Simulation summary

At the DFT-r2SCAN level, AsIn4P2Sb in #156 (pressurized to 1 GPa) shows a lowest Γ-point phonon frequency excluding acoustic modes (imaginary reported as negative) of 30.73 cm-1.
According to DFT-PBEsol, Mo3TaTi2 in #123 has a lowest Γ-point phonon frequency excluding acoustic modes (imaginary reported as negative) of 46.71 cm-1, a ρph(300 K) in the ab plane of 22.03 μΩ-cm, an e-ph resistivity at 300 K (I ∥ c) of 24.55 μΩ-cm, an EPC constant λ of 1.186 and an electron mean free path λ (300 K) of 2.555 nm.
At the DFT-r2SCAN level, CdMgTe2 in #25 shows a lowest Γ-point phonon frequency excluding acoustic modes (imaginary reported as negative) of 27.44 cm-1.
According to DFT-PBEsol, Fe2S3 in #11 has a lowest Γ-point phonon frequency excluding acoustic modes (imaginary reported as negative) of -99.38 cm-1.
At the DFT-PBEsol level, AsB5N3P in #44 shows a lowest Γ-point phonon frequency excluding acoustic modes (imaginary reported as negative) of 165.0 cm-1.
At the MACE-MPA-0 (machine-learned potential) level, AsO3Sc in #160 shows a lowest Γ-point phonon frequency excluding acoustic modes (imaginary reported as negative) of 166.0 cm-1.
At the DFT-PBEsol level, SnGe4 in Imma shows a lowest Γ-point phonon frequency excluding acoustic modes (imaginary reported as negative) of 46.48 cm-1.
According to DFT-PBEsol, Cd5HgS6 in P31m has a lowest Γ-point phonon frequency excluding acoustic modes (imaginary reported as negative) of 36.14 cm-1, a mean phonon thermal conductivity κph at a temperature of 300 K of 3.978 W/m·K and a phonon thermal conductivity along the c-axis at 300 K of 4.374 W/m·K.
According to PET-OMat-S (machine-learned potential), Sc6In3PN2 in C2/m has a lowest Γ-point phonon frequency excluding acoustic modes (imaginary reported as negative) of 78.60 cm-1.
At the DFT-HSE06 level, HfRh2Sc in #225 shows a lowest Γ-point phonon frequency excluding acoustic modes (imaginary reported as negative) of 121.6 cm-1.
According to PET-OMAD-S (machine-learned potential), MgHgO2 in Pmmn has a lowest Γ-point phonon frequency excluding acoustic modes (imaginary reported as negative) of 39.80 cm-1.
At the BEEF-vdW level, InGeTe2 in R-3m (+3% biaxial strain in the (0001) plane) shows a lowest Γ-point phonon frequency excluding acoustic modes (imaginary reported as negative) of -48.38 cm-1.
At the DFT-HSE06 level, Cd4HgS6Zn in #156 (using the Cd4HgZnSe6 cell parameters) shows a lowest Γ-point phonon frequency excluding acoustic modes (imaginary reported as negative) of 25.95 cm-1.
According to MACE-MPA-0 (machine-learned potential), Ge2ScZr3 in #115 has a lowest Γ-point phonon frequency excluding acoustic modes (imaginary reported as negative) of 91.09 cm-1.
At the DFT-PBEsol level, CoPt2Ni in P2/m (-1.2% biaxial strain in the (001) plane) shows a lowest Γ-point phonon frequency excluding acoustic modes (imaginary reported as negative) of 69.11 cm-1.
According to DFT-r2SCAN, Al2O5Zr in #63 (biaxially strained by -1% in the (001) plane) has a lowest Γ-point phonon frequency excluding acoustic modes (imaginary reported as negative) of -73.22 cm-1, a mean electronic dielectric constant ε∞ of 3.437 and an orientationally averaged refractive index in the long-wavelength limit of 1.854.
According to DFT-PBEsol, Ag2SnGeBr6 in R3 (-4.5% uniaxial strain along [0001], other dimensions held) has a lowest Γ-point phonon frequency excluding acoustic modes (imaginary reported as negative) of 31.35 cm-1.
According to DFT-r2SCAN, Pt4Ru in #166 has a lowest Γ-point phonon frequency excluding acoustic modes (imaginary reported as negative) of 44.11 cm-1.
At the DFT-r2SCAN level, Ge2HfO8Si in #35 shows a lowest Γ-point phonon frequency excluding acoustic modes (imaginary reported as negative) of 86.34 cm-1, a mean phonon thermal conductivity κph at a temperature of 300 K of 12.62 W/m·K and an average lattice thermal conductivity of the isotopically pure crystal at 300 K of 12.80 W/m·K.
According to DFT-PBEsol, AsGaHK in #156 has a lowest Γ-point phonon frequency excluding acoustic modes (imaginary reported as negative) of 103.2 cm-1.
At the DFT-PBEsol level, Al3GaC2O2 in Fmm2 (-0.8% uniaxial strain along [010]) shows a lowest Γ-point phonon frequency excluding acoustic modes (imaginary reported as negative) of 172.2 cm-1.
According to PET-OMat-S (machine-learned potential), Co2FeSn in #123 has a lowest Γ-point phonon frequency excluding acoustic modes (imaginary reported as negative) of 110.7 cm-1.
At the MACE-MPA-0 (machine-learned potential) level, Zn2Cd2STe3 in C2 shows a lowest Γ-point phonon frequency excluding acoustic modes (imaginary reported as negative) of 46.36 cm-1.
According to DFT-r2SCAN, Mg2PbSe4Zn in #121 (using the Mg2HgZnSe4 cell parameters) has a lowest Γ-point phonon frequency excluding acoustic modes (imaginary reported as negative) of 29.15 cm-1.